First-principles data

NiCu2Au in P4/mmm / r²SCAN / unscreened Drude plasma energy 5.95 eV / lowest principal unscreened plasma frequency 5.62 eV / plasmonic figure of merit −ε′/ε″ at 633 nm 0.61 / solar-weighted absorptance of an optically thick sample 32 % / daylight transmittance of a 10 nm film 27 % / spectral extent of optical hyperbolicity 0.00 eV
ZrPt2Zn3 in #191 / r²SCAN / unscreened Drude plasma energy 4.96 eV / lowest principal unscreened plasma frequency 3.43 eV / lowest plasmon frequency 8.00 eV / plasmonic figure of merit −ε′/ε″ at 633 nm 0.23 / solar-weighted absorptance of an optically thick sample 40 % / daylight transmittance of a 10 nm film 28 %
FePd2Ag in #123 / r²SCAN / unscreened Drude plasma energy 6.01 eV / lowest principal unscreened plasma frequency 5.75 eV / plasmonic figure of merit −ε′/ε″ at 633 nm 0.00 / solar-weighted absorptance of an optically thick sample 35 % / daylight transmittance of a 10 nm film 20 % / spectral extent of optical hyperbolicity 0.00 eV
PdCu3Au4 in #123 / r²SCAN / unscreened Drude plasma energy 7.28 eV / lowest principal unscreened plasma frequency 7.20 eV / plasmonic figure of merit −ε′/ε″ at 633 nm 0.99 / solar-weighted absorptance of an optically thick sample 26 % / daylight transmittance of a 10 nm film 36 % / spectral extent of optical hyperbolicity 0.00 eV
SrZn2GaSi in #107 / r²SCAN / unscreened Drude plasma energy 4.88 eV / lowest principal unscreened plasma frequency 3.57 eV / lowest plasmon frequency 13.20 eV / solar-weighted absorptance of an optically thick sample 46 % / daylight transmittance of a 10 nm film 24 % / spectral extent of optical hyperbolicity 0.21 eV
Sc3OsC4 in Immm / r²SCAN / unscreened Drude plasma energy 3.51 eV / lowest principal unscreened plasma frequency 1.92 eV / lowest plasmon frequency 14.28 eV / solar-weighted absorptance of an optically thick sample 54 % / daylight transmittance of a 10 nm film 30 % / spectral extent of optical hyperbolicity 0.36 eV
LaMg7Ni5 in #44 / r²SCAN / unscreened Drude plasma energy 2.99 eV / lowest principal unscreened plasma frequency 2.19 eV / lowest plasmon frequency 11.89 eV / plasmonic figure of merit −ε′/ε″ at 633 nm 0.40 / solar-weighted absorptance of an optically thick sample 35 % / daylight transmittance of a 10 nm film 28 %
AgCu2GaTe4 in I-42m / r2SCAN+rVV10 / unscreened Drude plasma energy 3.57 eV / lowest principal unscreened plasma frequency 3.52 eV / lowest plasmon frequency 1.82 eV / energy width of the transparent range above the plasmon 0.00 eV / solar-weighted absorptance of an optically thick sample 55 % / daylight transmittance of a 10 nm film 83 %
La2Pd3Ga4Si in P-4m2 / r²SCAN / unscreened Drude plasma energy 4.15 eV / lowest principal unscreened plasma frequency 2.50 eV / lowest plasmon frequency 13.01 eV / plasmonic figure of merit −ε′/ε″ at 633 nm 0.33 / solar-weighted absorptance of an optically thick sample 39 % / daylight transmittance of a 10 nm film 28 %
Fr2Rb2CuO2 in C2/m / r2SCAN+rVV10 / unscreened Drude plasma energy 1.49 eV / lowest principal unscreened plasma frequency 0.26 eV / lowest plasmon frequency 1.11 eV / interband absorption edge 2.94 eV / energy width of the transparent range above the plasmon 1.84 eV / solar-weighted absorptance of an optically thick sample 81 %
Y3RhIr2Al2Sn in Amm2 / r²SCAN / unscreened Drude plasma energy 3.40 eV / lowest principal unscreened plasma frequency 2.33 eV / lowest plasmon frequency 15.34 eV / solar-weighted absorptance of an optically thick sample 42 % / daylight transmittance of a 10 nm film 25 % / spectral extent of optical hyperbolicity 0.00 eV
Ca2Pt4Ge3P in P-4m2 / r²SCAN / unscreened Drude plasma energy 4.62 eV / lowest principal unscreened plasma frequency 2.06 eV / lowest plasmon frequency 16.37 eV / plasmonic figure of merit −ε′/ε″ at 633 nm 0.58 / solar-weighted absorptance of an optically thick sample 38 % / daylight transmittance of a 10 nm film 37 %